DFT results

| crystal | symmetry | case | method | remark | work function [eV] | lab value |
|---|---|---|---|---|---|---|
| Hf3Se4 | P63/m | (11-20) surface | r2SCAN meta-GGA | - | 3.94 | - |
| Fe$_6$LiGe$_4$ | R$\bar{3}$m | (02$\bar{2}$1)-oriented surface | r2SCAN meta-GGA | - | 4.50 | - |
| Ga8Ge | Fmmm | (011) surface, ending in Ga2Ge over 3 Ga | r2SCAN meta-GGA | - | 4.34 | - |
| Ca5Hg3 | I4/mcm | (102) surface | r2SCAN meta-GGA | - | 2.96 | - |
| CdHo$_2$Ge$_2$ | P4/mbm | (001)-oriented surface, 2 Ho termination above CdGe$_2$ | r2SCAN meta-GGA | - | 3.63 | - |
| SrPd4Si2 | P42/mnm | (001) surface, 9.4 Å film | mTASK | - | 3.08 | - |
| MoW | P4/nmm | (101)-oriented surface, half a plane of Mo termination above MoW | r2SCAN meta-GGA | - | 3.88 | - |
| PtBiTe | P2$_1$3 | (100)-oriented surface | RPBE | - | 4.21 | - |
| Cu$_3$PtMg$_2$ | R$\bar{3}$m | (20$\bar{2}$5)-oriented surface | r2SCAN meta-GGA | - | 3.87 | - |
| platinum monosilicide (PtSi) | - | slab cut parallel to the (101) plane, around 8 Å in thickness | optB86b-vdW | - | 4.84 | - |
| Cr$_3$Ta$_3$C | Fd$\bar{3}$m | (110)-oriented surface, Ta$_2$Cr$_3$C termination above Cr | r2SCAN meta-GGA | - | 4.26 | - |
| Au$_2$La$_5$ | C2/c | (100)-oriented surface, half a plane of La termination above La and Au | r2SCAN meta-GGA | - | 2.87 | - |
| CaAgBi | P63mc | (0001) surface, ending in Ca over Bi | r2SCAN+rVV10 | - | 2.77 | - |
| Ir4ZnB3 | Pmmm | (010) surface, ending in Ir2B over Ir2ZnB2 | r2SCAN meta-GGA | - | 4.84 | - |
| Pt2S3Se | - | Sb substituting for S (site 3 of 3) in a sheet, 1 in 18 | HSE06 hybrid DFT | doubtful | 6.33 | - |
| Sn3CuO4 | - | sheet | DFT-LDA | doubtful | 5.03 | - |
| Sc2FeIn | P4/mmm | (110) surface, 9.0 Å film | TASK | doubtful | 3.69 | - |
| SrCuN | P42/mmc | (112) surface | r2SCAN meta-GGA | - | 3.13 | - |
| In$_2$Co$_3$O$_8$ | C2/m | (110)-oriented surface, O termination above O and In | r2SCAN meta-GGA | - | 5.41 | - |
| manganese disilicide (MnSi$_2$) | I4/mmm | (110)-oriented surface | r2SCAN meta-GGA | - | 4.20 | - |
| In$_2$Pd$_4$LaMg | R$\bar{3}$m | (11$\bar{2}$0)-oriented surface, 6.8 Å thick film | HSE06 hybrid DFT | - | 3.82 | - |
| Ga$_3$Zr$_5$ | P6$_3$/mcm | (10$\bar{1}$1)-oriented surface, Ga termination above Zr | r2SCAN meta-GGA | - | 3.65 | - |
| GaZn$_2$Y$_3$ | - | slab cut parallel to the (110) plane, t ≈ 8 Å, outermost Ga atoms replaced with In | mBEEF | - | 3.84 | - |
| Ag$_2$Sr$_3$ | R$\bar{3}$ | (01$\bar{1}$2)-oriented surface, Ag termination above Sr | r2SCAN meta-GGA | - | 2.98 | - |
| In$_4$Mg$_3$ | R$\bar{3}$ | (3$\bar{1}$$\bar{2}$1)-oriented surface | r2SCAN+rVV10 | - | 3.94 | - |
| YCo2AsN | Cmcm | (112) surface, ending in CoAs over YCo | r2SCAN meta-GGA | - | 3.86 | - |
| C54 TiSi2 | Fddd | (311) surface | r2SCAN meta-GGA | - | 4.14 | TiSi2 (Fddd): work function 4 eV (approximate mid-value of reported values) |
| PtBaGe | P2$_1$3 | (111)-oriented surface, Pt termination above 3 Ge | r2SCAN meta-GGA | - | 3.79 | - |
| Zn$_2$YPr$_2$Ca | P2$_1$/m | (10$\bar{1}$)-oriented surface | r2SCAN meta-GGA | - | 2.93 | - |
| CsCl-type CaPd | Pm-3m | (110) surface | r2SCAN meta-GGA | - | 3.11 | - |
| TaZrSb | I4/mmm | (110)-oriented surface, Ta termination above ZrSb | r2SCAN meta-GGA | - | 4.02 | - |
| Ta$_3$S$_5$ | P1 | (001)-oriented surface, S termination above S and Ta | r2SCAN meta-GGA | - | 5.52 | - |